DFT results

Within r²SCAN, TlAgSe2O6 (space group C2/c, monoclinic) is found to have an energy above the hull (EAH) of 16 meV per atom, a cohesive energy (E_coh) of 3.43 eV atom⁻¹, a calculated density of 6.16 g/cm³ and a formation energy with SOC of -0.707 eV atom⁻¹. Within r²SCAN, TlNi2S3 (space group P-3m1) is found to have an energy above the hull (EAH) of 0.0 meV per atom, a cohesive energy (E_coh) of 3.86 eV atom⁻¹, a calculated density of 5.99 g/cm³ and a formation energy with SOC of -0.469 eV atom⁻¹.